DFT results

We ran r²SCAN, harmonic on Sr2Sc7Hf2In3C3O2 in P4mm and found that its first phonon band gap edge ratio from r2SCAN (upper/lower, 1 when there is no gap) is 1.05, its zero-point energy (ZPE) calculated with r2SCAN is 44.2 meV/atom and its vib. entropy (298 K, r2SCAN) is 528 J/(mol K).
When MgO in P63/mmc is calculated with r²SCAN, harmonic, at constant volume, the r²SCAN-calculated harmonic lattice heat capacity Cv at 298 K is 36.6 J/(mol K). As measured, MgO (Fm-3m) has a heat capacity of 37.38 J/(mol K) (300 K).
We ran PBEsol+DMFT on CuZnOS in P3m1, #156 and found that its electronic specific-heat coefficient γ is 3.528 mJ/(mol K²).
When TiCo4Ge3 in I4/mmm (+2.4% biaxial strain in the (001) plane, other dimensions held) is calculated with PBEsol+DMFT, the electronic specific-heat coefficient γ is 55.000 mJ/(mol K²).
When the (010) facet of hafnium niobium iridium oxide (HfNb2IrO8) in Cmmm, #65 (10.2 Å film) is calculated with PBEsol+DMFT (remark: doubtful: the run may have ended in a false, metastable or unconverged electronic or spin state), the electronic specific-heat coefficient γ is 13.24 mJ/(mol K²).
We ran PBEsol+DMFT on titanium tantalum boride (TiTa3B4) in Pmm2, #25 (-2.4% uniaxial strain along [001]) and found that its electronic specific-heat coefficient γ is 4.152 mJ/(mol K²).
We ran r²SCAN on the Co-Pd-Zn compound CoPd3Zn4 in P4/mmm, #123 and found that its energy above the ground-state hull is 43 meV/atom, its cohesive energy Ec is 3.29 eV/atom, its density of states at the Fermi level is 0.27 per eV per atom, its bare Sommerfeld coefficient is 5.12 mJ/(mol K²) and its crystallographic density Dx is 9.82 g/cm3.
When thallium nickel technetium oxide (TlNiTc2O8) in C2/m, #12 is calculated with r²SCAN+U, the energy above the ground-state hull is 57 meV/atom, the density of states at the Fermi level is 0.33 per eV per atom, the bare Sommerfeld coefficient is 9.2 mJ/(mol K²), the crystallographic density Dx is 4.91 g/cm3 and the ΔEf with SOC is -1.468 eV/atom.